| crystal | symmetry | method | hole density of states mass [m_e] | effective density of valence states at 300 K [per cm³] | distance to the next valence band [eV] |
|---|---|---|---|---|---|
| AsPO$_4$ | P2$_1$/m, no. 11 | r2SCAN+rVV10 | 2.0 | 7.3e+19 | 0.00 |